When Rb2HgSnTe4 (I-42m) (at 300 K) is calculated with r2SCAN+rVV10, the lattice thermal conductivity within one 100 nm grain (a) is 0.40 W/(m K), the lattice thermal conductivity within one 100 nm grain (b) is 0.40 W/(m K) and the lattice thermal conductivity within one 100 nm grain (c) is 0.78 W/(m K).
When double perovskite Eu<sub>2</sub>HoTaO<sub>6</sub> (evaluated at temperature T = 300 K) is calculated with r²SCAN, the lattice thermal conductivity within one 100 nm grain (a) is 2.6 W/(m K), the lattice thermal conductivity within one 100 nm grain (b) is 2.7 W/(m K) and the lattice thermal conductivity within one 100 nm grain (c) is 2.7 W/(m K).
We ran r²SCAN on ordered Mg<sub>0.5</sub>Zn<sub>0.5</sub>SiO<sub>3</sub> (C2/c, No. 15) (evaluated at temperature T = 600 K) and found that its lattice thermal conductivity within one 100 nm grain (a) is 2.4 W/(m K), its lattice thermal conductivity within one 100 nm grain (b) is 2.1 W/(m K) and its lattice thermal conductivity within one 100 nm grain (c) is 4.8 W/(m K).
We ran r²SCAN on K4Hf5O12 (P-3m1) (at 300 K) and found that its lattice thermal conductivity within one 100 nm grain (a) is 3.5 W/(m K), its lattice thermal conductivity within one 100 nm grain (b) is 3.5 W/(m K) and its lattice thermal conductivity within one 100 nm grain (c) is 2.4 W/(m K).
When CrAsS3 (Pnma) (at 300 K) is calculated with r2SCAN+rVV10, the lattice thermal conductivity within one 100 nm grain (a) is 1.5 W/(m K), the lattice thermal conductivity within one 100 nm grain (b) is 12 W/(m K) and the lattice thermal conductivity within one 100 nm grain (c) is 0.89 W/(m K).
We ran r2SCAN+rVV10 on Bi1 Te3 Y1 (P2<sub>1</sub>/m, No. 11) (evaluated at temperature T = 300 K) and found that its lattice thermal conductivity within one 100 nm grain (a) is 0.60 W/(m K), its lattice thermal conductivity within one 100 nm grain (b) is 1.4 W/(m K) and its lattice thermal conductivity within one 100 nm grain (c) is 0.64 W/(m K).
When CaCuGeO4·H2O (P21/c) (at 600 K) is calculated with r²SCAN, the lattice thermal conductivity within one 100 nm grain (a) is 2.3 W/(m K), the lattice thermal conductivity within one 100 nm grain (b) is 2.3 W/(m K) and the lattice thermal conductivity within one 100 nm grain (c) is 2.4 W/(m K).
We ran r²SCAN on monoclinic Ta<sub>6</sub>S (evaluated at temperature T = 300 K) (remark: metallic, and in good metals electrons carry most of the heat; the lattice part leaves out scattering by electrons, so may be too high) and found that its lattice thermal conductivity within one 100 nm grain (a) is 3.8 W/(m K), its lattice thermal conductivity within one 100 nm grain (b) is 5.0 W/(m K) and its lattice thermal conductivity within one 100 nm grain (c) is 3.4 W/(m K).
We ran r²SCAN on B1 O9 W1 Y3 (P6<sub>3</sub>, No. 173) (evaluated at temperature T = 600 K) and found that its lattice thermal conductivity within one 100 nm grain (a) is 1.4 W/(m K), its lattice thermal conductivity within one 100 nm grain (b) is 1.4 W/(m K) and its lattice thermal conductivity within one 100 nm grain (c) is 1.8 W/(m K).
We ran r²SCAN on alpha-PbO2-type GeO2 (Pbcn) (at 300 K) and found that its lattice thermal conductivity within one 100 nm grain (a) is 15 W/(m K), its lattice thermal conductivity within one 100 nm grain (b) is 13 W/(m K) and its lattice thermal conductivity within one 100 nm grain (c) is 18 W/(m K).
We ran r²SCAN on MgAl2SiN4 (I-42m) (at 600 K) and found that its lattice thermal conductivity within one 100 nm grain (a) is 32 W/(m K), its lattice thermal conductivity within one 100 nm grain (b) is 32 W/(m K) and its lattice thermal conductivity within one 100 nm grain (c) is 30 W/(m K).
We ran r²SCAN on Bi1 O6 Sb1 Zn2 (R3, No. 146) (evaluated at temperature T = 300 K) and found that its lattice thermal conductivity within one 100 nm grain (a) is 1.6 W/(m K), its lattice thermal conductivity within one 100 nm grain (b) is 1.6 W/(m K) and its lattice thermal conductivity within one 100 nm grain (c) is 1.2 W/(m K).
We ran r²SCAN on H1 O5 S1 Sm1 (P2<sub>1</sub>/c, No. 14) (evaluated at temperature T = 300 K) and found that its lattice thermal conductivity within one 100 nm grain (a) is 2.5 W/(m K), its lattice thermal conductivity within one 100 nm grain (b) is 1.7 W/(m K) and its lattice thermal conductivity within one 100 nm grain (c) is 1.9 W/(m K).
When Mg2Zn3SeS4 (I-4m2) (at 300 K) is calculated with r²SCAN, the lattice thermal conductivity within one 100 nm grain (a) is 8.1 W/(m K), the lattice thermal conductivity within one 100 nm grain (b) is 8.1 W/(m K) and the lattice thermal conductivity within one 100 nm grain (c) is 3.3 W/(m K).
When AgGaGeSe4 (I-4) (at 600 K) is calculated with r2SCAN+rVV10, the lattice thermal conductivity within one 100 nm grain (a) is 0.71 W/(m K), the lattice thermal conductivity within one 100 nm grain (b) is 0.71 W/(m K) and the lattice thermal conductivity within one 100 nm grain (c) is 0.80 W/(m K).
When Ga3 Nb1 O14 Si2 Sr3 (P321, No. 150) (evaluated at temperature T = 300 K) is calculated with r²SCAN, the lattice thermal conductivity within one 100 nm grain (a) is 1.4 W/(m K), the lattice thermal conductivity within one 100 nm grain (b) is 1.4 W/(m K) and the lattice thermal conductivity within one 100 nm grain (c) is 2.1 W/(m K).
We ran r2SCAN+U on Cd2 Mn3 O8 (C2/m, No. 12) (evaluated at temperature T = 600 K) and found that its lattice thermal conductivity within one 100 nm grain (a) is 2.9 W/(m K), its lattice thermal conductivity within one 100 nm grain (b) is 3.8 W/(m K) and its lattice thermal conductivity within one 100 nm grain (c) is 4.5 W/(m K).
We ran r²SCAN on Lu2 O6 W1 (P2/c, No. 13) (evaluated at temperature T = 300 K) and found that its lattice thermal conductivity within one 100 nm grain (a) is 3.3 W/(m K), its lattice thermal conductivity within one 100 nm grain (b) is 3.4 W/(m K) and its lattice thermal conductivity within one 100 nm grain (c) is 3.2 W/(m K).
When Ni2 O8 P2 Sr1 (P-1, No. 2) (evaluated at temperature T = 300 K) is calculated with r2SCAN+U, the lattice thermal conductivity within one 100 nm grain (a) is 2.2 W/(m K), the lattice thermal conductivity within one 100 nm grain (b) is 1.6 W/(m K) and the lattice thermal conductivity within one 100 nm grain (c) is 1.6 W/(m K).
When CoAuS2 (P63/mmc) (at 300 K) is calculated with r²SCAN, the lattice thermal conductivity within one 100 nm grain (a) is 19 W/(m K), the lattice thermal conductivity within one 100 nm grain (b) is 19 W/(m K) and the lattice thermal conductivity within one 100 nm grain (c) is 11 W/(m K).
When Al1 Bi1 O6 Rh1 (P-31c, No. 163) (evaluated at temperature T = 600 K) is calculated with r²SCAN, the lattice thermal conductivity within one 100 nm grain (a) is 4.0 W/(m K), the lattice thermal conductivity within one 100 nm grain (b) is 4.0 W/(m K) and the lattice thermal conductivity within one 100 nm grain (c) is 3.9 W/(m K).
When BaPt2S3 (P41212) (at 300 K) is calculated with r²SCAN, the lattice thermal conductivity within one 100 nm grain (a) is 1.4 W/(m K), the lattice thermal conductivity within one 100 nm grain (b) is 1.4 W/(m K) and the lattice thermal conductivity within one 100 nm grain (c) is 0.96 W/(m K).
We ran r²SCAN on MgSc2SnO6 (R3) (at 600 K) and found that its lattice thermal conductivity within one 100 nm grain (a) is 3.7 W/(m K), its lattice thermal conductivity within one 100 nm grain (b) is 3.7 W/(m K) and its lattice thermal conductivity within one 100 nm grain (c) is 3.5 W/(m K).
When Fr1 Li1 Po1 (P4/nmm, No. 129) (evaluated at temperature T = 300 K) is calculated with r2SCAN+rVV10, the lattice thermal conductivity within one 100 nm grain (a) is 0.81 W/(m K), the lattice thermal conductivity within one 100 nm grain (b) is 0.81 W/(m K) and the lattice thermal conductivity within one 100 nm grain (c) is 0.36 W/(m K).
When CoNbO4 (C2/m) (at 600 K) is calculated with r2SCAN+U, the lattice thermal conductivity within one 100 nm grain (a) is 6.7 W/(m K), the lattice thermal conductivity within one 100 nm grain (b) is 10 W/(m K) and the lattice thermal conductivity within one 100 nm grain (c) is 7.2 W/(m K).
When Ba2AgScO4 (P4/mmm) (at 300 K) is calculated with r²SCAN, the lattice thermal conductivity within one 100 nm grain (a) is 3.0 W/(m K), the lattice thermal conductivity within one 100 nm grain (b) is 3.0 W/(m K) and the lattice thermal conductivity within one 100 nm grain (c) is 2.0 W/(m K).
When olivine-type CaYGaO<sub>4</sub> (evaluated at temperature T = 600 K) is calculated with r²SCAN, the lattice thermal conductivity within one 100 nm grain (a) is 2.9 W/(m K), the lattice thermal conductivity within one 100 nm grain (b) is 4.2 W/(m K) and the lattice thermal conductivity within one 100 nm grain (c) is 3.5 W/(m K).
We ran r2SCAN+U on MnCrSb2O8 (Cmmm) (at 300 K) and found that its lattice thermal conductivity within one 100 nm grain (a) is 14 W/(m K), its lattice thermal conductivity within one 100 nm grain (b) is 9.6 W/(m K) and its lattice thermal conductivity within one 100 nm grain (c) is 24 W/(m K).
When Se8 Sn3 Te1 (R-3m, No. 166) (evaluated at temperature T = 300 K) is calculated with r2SCAN+rVV10, the lattice thermal conductivity within one 100 nm grain (a) is 3.9 W/(m K), the lattice thermal conductivity within one 100 nm grain (b) is 3.9 W/(m K) and the lattice thermal conductivity within one 100 nm grain (c) is 0.59 W/(m K).
When SrMnSi2O6 (C2/c) (at 600 K) is calculated with r2SCAN+U, the lattice thermal conductivity within one 100 nm grain (a) is 2.0 W/(m K), the lattice thermal conductivity within one 100 nm grain (b) is 1.7 W/(m K) and the lattice thermal conductivity within one 100 nm grain (c) is 3.3 W/(m K).
When O4 V1 Zr1 (P2/c, No. 13) (evaluated at temperature T = 600 K) is calculated with r2SCAN+U, the lattice thermal conductivity within one 100 nm grain (a) is 4.0 W/(m K), the lattice thermal conductivity within one 100 nm grain (b) is 3.0 W/(m K) and the lattice thermal conductivity within one 100 nm grain (c) is 4.5 W/(m K).
We ran r2SCAN+U on As2 Ba2 Co1 O8 (P-1, No. 2) (evaluated at temperature T = 300 K) and found that its lattice thermal conductivity within one 100 nm grain (a) is 1.9 W/(m K), its lattice thermal conductivity within one 100 nm grain (b) is 1.4 W/(m K) and its lattice thermal conductivity within one 100 nm grain (c) is 1.2 W/(m K).